Calculated properties

r²SCAN gives sulfur dissolved at low concentration in Ti2V3C4 (space group #12) a heat of solution of S on C's site of 0.01 eV, a heat of solution of S on C's site at saturation of 2.74 eV and a change of volume by one atom of S on C's site of 9.7 Å³.